When Cu2Sb2S5 in C2/m is calculated with r2SCAN+D3(BJ), the unit cell volume is 387.0 Å³ and the number of formula units Z is 2.
When PtCe in R-3m, no. 166 is calculated with PET-OMat-S (machine-learned potential), the conventional cell volume (hexagonal axes) is 120.5 Å³ and the number of atoms in the cell is 6.
We ran GGA-PBEsol on GaRbCs₂F₆ in C2/m, no. 12 and found that its conventional cell volume is 380.1 Å³, its number of formula units Z is 2 and its volume per atom is 19.00 Å³.
When AlAg₄Ca₅ in P4/mmm, no. 123 is calculated with GGA-PBEsol, the unit-cell volume is 242.6 Å³, the number of atoms in the cell is 10 and the volume per atom is 24.26 Å³.
When SnPb₂F₆ in Cmcm, no. 63 is calculated with r2SCAN+rVV10, the conventional cell volume (Z = 4) is 633.2 Å³.
When RuSbO4 in P21/c is calculated with r²SCAN, the cell volume V is 135.2 Å³ and the number of formula units Z is 2.
When PaPt3 in Pm-3m is calculated with r²SCAN, the conventional cell volume (4 atoms) is 72.56 Å³.
When Ti8MoWCo6 in I4/mmm is calculated with r²SCAN (remark: doubtful: a missing or small moment may come from starting with too little spin, or none), the conventional cell volume is 437.6 Å³, the number of formula units Z is 2 and the volume per atom is 13.67 Å³.
When Ag₂SeO₄ in Fddd, no. 70 is calculated with HSE, the volume of the unit cell is 858.5 Å³ and the number of atoms in the cell is 56.
When BeTe in Fm-3m, no. 225 is calculated with rSCAN, the volume of the unit cell (8 atoms) is 154.4 Å³ and the volume per atom is 19.30 Å³.
We ran r2SCAN+D4 on Au₂Tm in I4/mmm, no. 139 and found that its unit cell volume is 118.7 Å³ and its number of formula units Z is 2.
We ran r²SCAN on Mn₇Nb₆ in R-3m, no. 166 and found that its unit-cell volume (hexagonal axes) is 543.2 Å³ and its number of atoms in the cell is 39.
We ran r2SCAN+D3(BJ) on CdI2-type ZrTe₂ and found that its unit-cell volume is 92.29 Å³ and its number of atoms in the cell is 3.
We ran PET-OMat-S (machine-learned potential) on RhKSeS in C2/m, no. 12 and found that its unit cell volume (Z = 4) is 353.8 Å³ and its volume per atom is 22.11 Å³.
When α-Sn in Fd-3m, no. 227 is calculated with DFT-LDA, the cell volume is 269.6 Å³ and the number of atoms in the cell is 8.
We ran r²SCAN on WVZr₄N₆ in C2/m, no. 12 (remark: not the ground state) and found that its conventional cell volume is 272.2 Å³, its number of formula units Z is 2 and its volume per atom is 11.34 Å³.
We ran r2SCAN+rVV10 on Au₂Pd₇Y₃ in P4/mmm, no. 123 and found that its unit cell volume is 207.5 Å³, its number of formula units Z is 1 and its volume per atom is 17.29 Å³.
When In2BNAs2 in Imm2 is calculated with r²SCAN, the unit cell volume is 239.7 Å³ and the number of formula units Z is 2.
When C40 TaSi2 in P6222 is calculated with GGA-PBE, the unit-cell volume (9 atoms) is 131.9 Å³.
When hexagonal FeGe in P6/mmm, no. 191 is calculated with HSEsol, the conventional cell volume is 89.57 Å³, the number of formula units Z is 3 and the volume per atom is 14.93 Å³.
We ran rVV10 on PtAl6Si2 in P-62m and found that its unit cell volume is 150.2 Å³, its number of formula units Z is 1 and its volume per atom is 16.69 Å³.
We ran r²SCAN on Ta₄Ir₄Rb₃CsO₂₄ in Pmm2, no. 25 and found that its unit cell volume is 548.6 Å³ and its number of formula units Z is 1.
When CrPuS3 in Pnma is calculated with r²SCAN, the unit cell volume is 373.6 Å³ and the number of atoms in the cell is 20.
When SnIn₄C₂Se in P-6m2, no. 187 is calculated with DFT-LDA, the unit cell volume is 148.2 Å³ and the number of atoms in the cell is 8.
We ran rigid-ion Morse (force field) on TiSrO₃ in R3m, no. 160 (remark: doubtful) and found that its conventional cell volume (hexagonal axes) is 181.1 Å³, its number of atoms in the cell is 15 and its volume per atom is 12.07 Å³.
When CaBaF₂ in R-3m, no. 166 is calculated with GGA-PBEsol, the unit cell volume (hexagonal axes) is 306.5 Å³ and the number of formula units Z is 3.
We ran GGA-PBEsol on Nb₄AsP₃ in Pmm2, no. 25 and found that its unit cell volume is 127.6 Å³ and its number of atoms in the cell is 8.
We ran GGA-PBEsol on NbW₂ in Cmmm, no. 65 and found that its cell volume (12 atoms) is 194.4 Å³ and its volume per atom is 16.20 Å³.
When CuBa₂NSe in P4/mmm, no. 123 is calculated with HSE, the unit cell volume is 121.6 Å³ and the number of atoms in the cell is 5.
When C15 W₂Hf is calculated with r²SCAN, the volume of the conventional unit cell is 436.5 Å³, the number of formula units Z is 8 and the volume per atom is 18.19 Å³.
We ran HSE12s on SnPt₂Y₂ in Immm, no. 71 and found that its cell volume is 218.2 Å³ and its number of atoms in the cell is 10.
We ran HSE on MoAlSb in I4mm and found that its unit-cell volume is 100.8 Å³ and its number of atoms in the cell is 6.